tetragonal Mn2Sb in P4/nmm by r2SCAN+rVV10 -> volume of the unit cell (Z = 2) 109.7 Å³
TiRuAgGa in I$\bar{4}$m2, #119 by DFT-PBEsol -> cell volume V 118.0 Å³, number of formula units Z 2
B1 cesium fluoride by PBE+D3(BJ) -> volume of the conventional unit cell 220.7 Å³, number of formula units Z 4, volume per atom 27.59 Å³
orthorhombic Ba3AlO3NHF in Cmce by r2SCAN+rVV10 -> volume of the unit cell 1235 Å³, number of atoms in the cell 80
V$_4$AlMo$_3$ in Fmmm, #69 by SevenNet-0 (machine-learned potential) -> unit-cell volume (32 atoms) 471.7 Å³
Hf$_3$Zr$_5$O$_4$ in Imm2, #44 by DFT (r2SCAN) -> unit-cell volume 379.2 Å³, number of formula units Z 2
ordered MoReS$_{3.5}$Se$_{0.5}$ in P3m1, #156 by PBE+D3(BJ) -> volume of the conventional unit cell (12 atoms) 207.4 Å³
Cu$_2$Sb$_2$O$_2$SSe in P4mm, #99 by DFT-PBEsol -> unit-cell volume (Z = 1) 123.0 Å³, volume per atom 15.38 Å³
Al$_3$SbAs$_2$ in Cmc2$_1$, #36 by DFT-PBEsol -> conventional cell volume 596.7 Å³, number of formula units Z 4, volume per atom 24.86 Å³
Cd2Sn2As2PSb in C2 by DFT-PBEsol -> cell volume V 457.8 Å³, number of formula units Z 2
SrLiAs in P6$_3$/mmc, #194 by vdW-DF-C09 -> unit-cell volume (Z = 2) 139.1 Å³, volume per atom 23.19 Å³
Pd in Fm-3m by DFT-PBE -> cell volume 61.92 Å³, number of atoms in the cell 4
CuTa in Cmcm, #63 by DFT-PBEsol -> volume of the unit cell (8 atoms) 116.7 Å³
GaBiS4 in Cmmm by PBEsol+D3(BJ) -> unit cell volume 264.7 Å³, number of formula units Z 2
AgGa2SbS2 in Cmc21 by DFT (r2SCAN) -> volume of the unit cell 575.5 Å³, number of formula units Z 4, volume per atom 23.98 Å³
Zr$_3$V$_2$Si$_3$C in P6$_3$/mcm, #193 by DFT (r2SCAN) -> conventional cell volume (18 atoms) 268.0 Å³
D022-TiGa3 in I4/mmm by DFT (LDA) -> cell volume 118.6 Å³, number of formula units Z 2
CuAuI$_4$ in C2/c, #15 by DFT-PBE -> unit cell volume (Z = 4) 1010 Å³
Na$_2$ZnSnO$_4$ in Pc, #7 by r2SCAN+rVV10 -> volume of the unit cell (Z = 2) 228.8 Å³, volume per atom 14.30 Å³
Rb$_2$ZrBr$_3$Cl$_3$ in Fmm2, #42 by DFT (LDA) -> cell volume V (36 atoms) 1011 Å³
K2CaSnSe4 in P2/m by DFT-PBEsol -> conventional cell volume (8 atoms) 224.9 Å³
AlGa$_5$P$_6$ in Cm, #8 by DFT-PBE -> unit-cell volume 500.4 Å³, number of formula units Z 2
Ga8TeSSe6 in Cm by r2SCAN+D3(BJ) -> unit-cell volume 794.7 Å³, number of formula units Z 2, volume per atom 24.83 Å³
ordered Cu$_2$Sn$_{0.5}$Si$_{0.5}$O$_4$ in C2/m, #12 by DFT-PBEsol -> cell volume V 293.0 Å³, number of atoms in the cell 28, volume per atom 10.46 Å³